formula; symmetry; case; method; remark; computed band gap [eV]
MgMn2Au3; P4/mmm; -; DFT-HSE06; not the ground state; 0.00
Zr6SiSb2; P-62m; -; optPBE-vdW; -; 0.00
Mg6SSe5; C2/m, No. 12; -; DD-RSH-CAM; -; 3.15
Ni3Al3Co2; Pm, No. 6; on the lattice of Co2Pd3Ni3; DFT-HSE06; -; 0.00